Simulation summary

According to r²SCAN, LaRh<sub>3</sub>Sn<sub>2</sub> in P6mm, no. 183 has a G of 63.0 GPa, a tensile modulus of 162 GPa, a ν of 0.29, a crystallographic density D<sub>x</sub> of 9.33 g/cm^3, a bulk modulus under hydrostatic loading of 128 GPa and a universal anisotropy index A^U of 0.02.
According to r²SCAN, α-CuGaO<sub>2</sub> (temperature: 600 K) has a 50% thermal conductivity accumulation frequency of 75 cm-1 and a 90% thermal conductivity accumulation frequency of 256 cm-1.
According to r²SCAN+D3(BJ)-ATM, V substituting for Ta in a sheet of TaTe2 (1 in 12) (remark: doubtful: the cells may be in different spin or electronic states, so their differences needn't come from the stated change) has an energy of substitution of -0.63 eV.
According to r²SCAN with HSE06 band edges, the RuAl/α-Ga<sub>2</sub>O<sub>3</sub>(0001) contact (remark: this method failed its lab check) has an n-type barrier height of 0.43 eV and a p-type barrier height of 4.20 eV.
According to r²SCAN+rVV10, NbS<sub>4</sub>V in Pm, no. 6 has an electron effective mass parallel to the layers of 3.4 m_0, an electron DOS effective mass of 6.7 m_0, an effective DOS N<sub>c</sub> (T = 300 K) of 4.4e+20 cm⁻³, a splitting between the lowest CB and the next like-spin CB of 0.10 eV, a hole effective mass of 3.0 m_0 and an in-plane hole effective mass of 3.9 m_0.
According to r²SCAN, NbRe in Cmmm has an average volume per atom of 16.1 Å³/atom.
According to r²SCAN, Ru<sub>6</sub>SbZr<sub>5</sub> in Immm, no. 71 (remark: metallic, and in good metals electrons carry most of the heat) has a B/G ratio of 2.38, a P-wave velocity V<sub>P</sub> of 5.65 km s⁻¹, a transverse sound velocity of 2.93 km s⁻¹, a mean acoustic wave velocity of 3.28 km s⁻¹, a Debye temp. of 379 K and a minimal lattice thermal conductivity (k<sub>min</sub>) of 0.96 W/(m·K).
At the HISS+SOC level, In<sub>3</sub>Te<sub>4</sub> in R-3m, no. 166 (uniaxial strain ε = -1.5% along [1-100]) shows an average DOS within approximately ±0.2 eV of the Fermi level of 0.174 states/eV per atom.
According to r²SCAN, Ca<sub>3</sub>P<sub>4</sub>Pd<sub>7</sub> in C2/m, no. 12 has a resistivity–mean free path product along the worst axis of 38.8 ×10⁻¹⁶ Ω m².
At the r²SCAN level, B<sub>6</sub>Co<sub>21</sub>Mn<sub>2</sub> (100) in Fm-3m, no. 225 (2 Mn termination above B and, on the other side, B termination above 4 Co) shows a surface energy γ̄ (mean of top and bottom surfaces) of 2.58 J/m² and a half the trace of the mean surface stress tensor (tensile positive) of 1.1 N/m.
At the r²SCAN level, BiMg<sub>23</sub>Y<sub>6</sub> in Fm-3m, no. 225 shows a G of 20.7 GPa, a tensile modulus of 53.7 GPa, a ν of 0.30, a crystallographic density D<sub>x</sub> of 2.91 g/cm^3, a bulk modulus under hydrostatic loading of 44.1 GPa and a universal anisotropy index A^U of 2.2.
According to r²SCAN+U, BiCaFeLaO<sub>6</sub> in Pc, no. 7 (temperature: 300 K) has a 50% thermal conductivity accumulation frequency of 45 cm-1 and a 90% thermal conductivity accumulation frequency of 247 cm-1.